{"formula": "Hf3In5", "sg": "Cmmm", "xc": "r²SCAN", "remark": "metallic, and in good metals electrons carry most of the heat", "Pugh's ductility index (B/G)": 1.93, "longitudinal elastic wave velocity (v_l) [km s⁻¹]": 3.89, "v_t [km s⁻¹]": 2.15, "average speed of sound [km s⁻¹]": 2.40, "Debye characteristic temperature [K]": 256, "κ_ph,min [W m⁻¹ K⁻¹]": 0.59}
{"formula": "OsNaO2F2", "sg": "P2_1/c", "xc": "r²SCAN", "T_N [K]": 490, "mean-field critical temperature [K]": 1110, "Curie–Weiss temperature [K]": -842, "magnon band width [meV]": 376, "maximum magnon velocity [km s⁻¹]": 110}
{"formula": "Al2BaGeS6", "sg": "P1", "xc": "r²SCAN", "electron Fröhlich parameter α_e": 3.91, "electron-polaron binding energy E_b [meV]": 90, "m*_pol (electron) [m_e]": 3.4, "Fröhlich electron-phonon coupling parameter for holes": 4.22, "hole-polaron binding energy E_b [meV]": 97, "polaron mass for holes [m_e]": 4.5}
{"formula": "BaV2O6 (barium vanadium oxide)", "sg": "C2/m", "xc": "r²SCAN", "principal component of the electric field gradient at the barium site [×10²¹ V/m²]": 5.11, "asymmetry parameter of the electric field gradient at Ba": 0.28, "magnitude of the Ba quadrupole coupling constant [MHz]": 29.2, "position of the highest-frequency peak in the barium NQR spectrum [MHz]": 14.8, "principal component of the electric field gradient at the vanadium site [×10²¹ V/m²]": 5.33, "asymmetry parameter of the electric field gradient at V": 0.24}
{"formula": "Cs2RbYBr6 (cesium rubidium yttrium bromide)", "sg": "Fm-3m", "case": "(210) facet", "xc": "r2SCAN+rVV10", "remark": "perhaps lowered by a distortion", "surface formation energy [J m-2]": 0.24}
{"formula": "Mg5Li", "sg": "P-62m", "case": "on the lattice of Mg5Zn", "xc": "GGA-PBEsol", "bulk resistivity × MFP, c direction [10⁻¹⁶ Ω m²]": 11.35}
{"formula": "potassium zinc fluoride (100) on a calcium zirconate (010) substrate", "xc": "r2SCAN+rVV10", "separation work [J m-2]": 2.22, "shortest film–substrate distance [Å]": 1.92, "interfacial dipole shift [eV]": 0.835}
{"formula": "Ta2VO6 (tantalum vanadium oxide)", "sg": "P-31m", "xc": "r2SCAN + spin-orbit coupling", "orbital magnetic moment of vanadium with spins along c [Bohr magnetons]": -0.044, "V orbital moment for magnetization along [1 −1 0] [Bohr magnetons]": -0.035}
{"formula": "Y3AgO6 (yttrium silver oxide)", "sg": "P-1", "xc": "r²SCAN", "VB1–VB2 splitting [eV]": 0.15}
{"formula": "Mg2ZnN2 (magnesium zinc nitride)", "sg": "I4/mmm", "case": "(110) facet, 13.3 Å film", "xc": "DFT-LDA", "calculated minimum direct energy gap [eV]": 0.754}
{"formula": "MnRh4Ga3 intermetallic", "sg": "R-3m", "xc": "r²SCAN", "imaginary part of the interband dielectric function at 3 eV": 14, "imaginary part of the interband dielectric function at 5 eV": 6.5}
{"formula": "Ba2AsAt", "sg": "R-3m", "xc": "r2SCAN+rVV10", "E_f [eV per atom]": -1.66}